vdW-DF2 gives Y3Au2Al7 (space group R-3m) a volume of the unit cell (hexagonal axes, 36 atoms) of 733.3 Å³.

r²SCAN predicts that zircon-type LuO4P (space group I4_1/amd, no. 141) has a unit cell volume of 276.5 Å³ and a number of formula units Z of 4.

r²SCAN predicts that tetragonal Ge2MgY2 (space group P4/mbm, no. 127) has a unit cell volume (10 atoms) of 223.8 Å³ and a volume per atom of 22.38 Å³.

r²SCAN predicts that monoclinic CF2Na4O3 (space group C2, no. 5) has a volume of the unit cell (Z = 2) of 247.6 Å³.

r2SCAN+rVV10 gives monoclinic CuMg4O5 (space group C2/m, no. 12) a volume of the unit cell (40 atoms) of 372.0 Å³.

r²SCAN gives cubic Ru3Si (space group Fm-3m, no. 225) a cell volume V (Z = 4) of 216.6 Å³.

r2SCAN+U+rVV10 predicts that triclinic Cl6CsMnPb (space group P1, no. 1) has a conventional cell volume of 251.6 Å³ and a number of atoms in the cell of 9.

SevenNet-l3i5 (machine-learned potential) predicts that tetragonal Ir3LiTi2 (space group P4/mmm, no. 123) has a unit cell volume (6 atoms) of 86.30 Å³.

r²SCAN predicts that Hf3ZrN (space group P-1) has a unit cell volume (Z = 2) of 186.9 Å³.

MACE-MPA-0 (machine-learned potential) gives Ba2ZrSnO6 (space group P4/mmm) a cell volume V (Z = 1) of 150.5 Å³.

r²SCAN predicts that RbLiCuPO4 (space group P32) has a conventional cell volume (Z = 3) of 328.1 Å³.

PBEsol predicts that Co5Pt4 (space group I4/mmm) has a unit cell volume (Z = 2) of 227.4 Å³.

r²SCAN predicts that monoclinic La4S4Se (space group C2/m, no. 12) has a unit-cell volume of 532.5 Å³ and a number of atoms in the cell of 18.

r2SCAN+rVV10 predicts that PbVO2(SeO3)F (space group Pbca) has a volume of the conventional unit cell (72 atoms) of 1015 Å³.

HSE06 gives triclinic CaLaRh2Sn4 (space group P-1, no. 2) a cell volume V (Z = 2) of 363.7 Å³.

r2SCAN+rVV10 predicts that PbSn3O8 (space group Cmmm) has a cell volume (Z = 2) of 299.0 Å³.

r²SCAN gives orthorhombic CaS4SiSn (space group Pnma, no. 62) a unit cell volume of 718.2 Å³, a number of formula units Z of 4 and a volume per atom of 25.65 Å³.

r²SCAN gives W2RuNi2Si4 (space group P3m1) a volume of the conventional unit cell (9 atoms) of 132.3 Å³.

PBEsol gives ScCo5 (space group P6/mmm) a unit-cell volume (Z = 1) of 74.37 Å³.

CHGNet 0.3.0 (machine-learned potential) predicts that monoclinic Na2O3Ru (space group C2/m, no. 12) has a volume of the conventional unit cell of 278.7 Å³ and a number of formula units Z of 4.

PET-OMAD-S+D3(BJ) (machine-learned potential) gives trigonal Ag2Cl6Hf (space group P-31m, no. 162) a cell volume V of 207.7 Å³, a number of atoms in the cell of 9 and a volume per atom of 23.08 Å³.

HSE06 gives hexagonal F6Rb2Th (space group P-62m, no. 189) a unit cell volume (9 atoms) of 159.1 Å³.

r²SCAN gives Nb2RuB2 (space group P4/mnc) a cell volume of 237.0 Å³, a number of atoms in the cell of 20 and a volume per atom of 11.85 Å³.

PBEsol gives Pb7Se4Te3 (space group R3m) a unit-cell volume (hexagonal axes) of 1279 Å³ and a number of atoms in the cell of 42.